Simulation summary

## PdRh₄Zr₅ (space group P4/mmm, tetragonal)
DFT (r2SCAN) results
Zr 4d electron count per atom (filled states): 2.9
zirconium 4d band centre (filled states only, Fermi level at zero): -2.93 eV
Rh 4d electron count per atom (filled states): 8.3
rhodium 4d band centre (filled states only, Fermi level at zero): -3.27 eV
Pd 4d electron count per atom (filled states): 9.2
palladium 4d band centre (filled states only, Fermi level at zero): -3.83 eV

## LaMnAl11O19 (space group P63mc)
r2SCAN+U results
La 5d electron count per atom (filled states): 1.1
band center ε_5d − E_VBM of occupied La states: -3.87 eV
La 4f electron count per atom (filled states): 0.2
band center ε_4f − E_VBM of occupied La states: -2.93 eV
Mn 3d electron count per atom (filled states): 5.2
band center ε_3d − E_VBM of occupied Mn states: -1.99 eV

## Mn3Ti3Sn2O16 (space group Cm)
r2SCAN+U results
Sn 5p electron count per atom (filled states): 0.8
band center ε_5p − E_VBM of occupied Sn states: -4.14 eV
O 2p electron count per atom (filled states): 4.9
band center ε_2p − E_VBM of occupied O states: -2.58 eV

## Nb₇Ti (space group I4/mmm, tetragonal)
DFT (r2SCAN) results
Ti 3d electron count per atom (filled states): 2.7
titanium 3d band centre (filled states only, Fermi level at zero): -1.20 eV
Nb 4d electron count per atom (filled states): 4.3
niobium 4d band centre (filled states only, Fermi level at zero): -1.64 eV

## In₁₂La₃Ca (space group P4/mmm, tetragonal)
DFT (r2SCAN) results
In 5p electron count per atom (filled states): 1.9
indium 5p band centre (filled states only, Fermi level at zero): -2.54 eV

## Cd₄CsAs₃ (space group P4/mmm, tetragonal)
r2SCAN+rVV10 results
As 4p electron count per atom (filled states): 4.6
band center ε_4p − E_VBM of occupied As states: -2.35 eV

## CoLa₂S (space group Cmcm, orthorhombic)
r2SCAN+rVV10 results
La 5d electron count per atom (filled states): 2.2
lanthanum 5d band centre (filled states only, Fermi level at zero): -2.26 eV
La 4f electron count per atom (filled states): 0.2
lanthanum 4f band centre (filled states only, Fermi level at zero): -1.98 eV
Co 3d electron count per atom (filled states): 7.8
cobalt 3d band centre (filled states only, Fermi level at zero): -1.98 eV

## C₁₂H₁₆N₆O₂₀Zn (space group P1̄, triclinic)
r2SCAN+rVV10 results
N 2p electron count per atom (filled states): 1.8
band center ε_2p − E_VBM of occupied N states: -7.88 eV
H 1s electron count per atom (filled states): 0.4
band center ε_1s − E_VBM of occupied H states: -6.93 eV

## C₈H₇NO₃ (space group Pc, monoclinic)
r2SCAN+rVV10 results
C 2p electron count per atom (filled states): 2.6
band center ε_2p − E_VBM of occupied C states: -4.90 eV
H 1s electron count per atom (filled states): 0.6
band center ε_1s − E_VBM of occupied H states: -6.19 eV
O 2p electron count per atom (filled states): 4.7
band center ε_2p − E_VBM of occupied O states: -3.76 eV

## Mg4GeSi (space group R-3m)
DFT (r2SCAN) results
Ge 4s electron count per atom (filled states): 1.7
band center ε_4s − E_VBM of occupied Ge states: -8.57 eV
Ge 4p electron count per atom (filled states): 4.7
band center ε_4p − E_VBM of occupied Ge states: -2.27 eV
Si 3p electron count per atom (filled states): 4.6
band center ε_3p − E_VBM of occupied Si states: -2.30 eV

## AgAuZn3 (space group Cmcm)
DFT (r2SCAN) results
Ag 4d electron count per atom (filled states): 9.9
silver 4d band centre (filled states only, Fermi level at zero): -4.95 eV
Au 5d electron count per atom (filled states): 9.8
gold 5d band centre (filled states only, Fermi level at zero): -5.10 eV
Zn 3d electron count per atom (filled states): 10
zinc 3d band centre (filled states only, Fermi level at zero): -7.85 eV

## Np2Ir3Zn (space group R-3m)
DFT (r2SCAN) results
Zn 3d electron count per atom (filled states): 9.9
zinc 3d band centre (filled states only, Fermi level at zero): -7.39 eV